Simulation summary

At the r2SCAN level, the complex formed by a C-site vacancy and substitutional vanadium on the Si site in 4H-silicon carbide shows a lowest energy found at a separation of 3.61 Å relative to the nearest-neighbor pair (charge state +1) of 1.88 eV and a lowest energy found at a separation of 3.62 Å relative to the nearest-neighbor pair (charge state +1) of 1.83 eV.
At the r2SCAN+rVV10 level, Rb2ZrI4Br2 (I4/mmm) shows an energy above the convex hull of 8 meV/atom, an atomisation energy per atom of 3.37 eV per atom, a mass per unit volume of 4.38 g/cc and a formation energy per atom including spin-orbit coupling of -1.537 eV per atom.
According to r2SCAN, Al substituting for Ge (site 1 of 5) in Ge7C (Pmm2) (1 in 56) has a DOS near E$_{F}$ (about ±0.4 eV) of 0.075 states/eV per atom.
At the r2SCAN level, Hf$_{3}$O$_{3}$N$_{2}$ (Cm) shows an energy offset between the first and second valence bands of 0.06 eV.
At the r2SCAN level, CaAgIn (P$\bar{6}$2m) shows an average Bader volume of Ca of 14.9 Å³, an average Bader volume of Ag of 28.9 Å³ and an average Bader volume of In of 29.4 Å³.
At the r2SCAN level, Mg$_{3}$WO$_{6}$ (P2$_{1}$/c) shows a calculated smallest valence-to-conduction band separation at the same k-point of 3.67 eV and a calculated SOC-corrected band gap of 3.57 eV.
According to r2SCAN+rVV10 with HSE06 band edges, P-4m2 HgCdTe2(001) [zincblende (100)] on P4/nmm CaHI(001) has a valence band offset of HgCdTe$_{2}$ with respect to CaHI of 1.71 eV and a conduction band offset of HgCdTe$_{2}$ with respect to CaHI of -1.77 eV.
According to r2SCAN, TiFeCoAl (F$\bar{4}$3m) (at T = 600 K) has a heat-carrier mean free path (median) of 26 nm, a median group velocity of heat-carrying phonons of 3.6 km s⁻¹ and a thermal-conductivity-weighted median phonon lifetime of 9.1 ps.
At the r2SCAN level, Ba$_{4}$Mo$_{3}$O$_{10}$ (I4/mmm) shows a volume per atom of 14.3 A^3/atom.
According to r2SCAN, YRh$_{2}$Cu$_{3}$ (P6/mmm) has a ħω_p (intraband, unscreened) of 4.23 eV, a smallest principal value of unscreened ħω_p of 3.95 eV, a lowest plasmon energy of 7.07 eV, a localised surface plasmon Q factor (−ε$_{1}$/ε$_{2}$) for 633 nm light of 0.21, a solar absorptivity of the opaque material of 35 % and a daylight transmission at 10 nm thickness of 22 %.
At the r2SCAN+rVV10 level, RhTe$_{6}$Br$_{3}$ (R$\bar{3}$c) shows a principal component of the electric field gradient at the rhodium site of -1.22 ×10²¹ V/m², an EFG asymmetry parameter η at the Rh site of 0.00, a principal component of the electric field gradient at the tellurium site of 53.2 ×10²¹ V/m², an EFG asymmetry parameter η at the Te site of 0.62, a principal component of the electric field gradient at the bromine site of -21.4 ×10²¹ V/m² and an EFG asymmetry parameter η at the Br site of 0.23.
According to vdW-DF-cx, ScPt$_{2}$Ga (P4/mmm) has a volume per atom of 16.2 A^3/atom.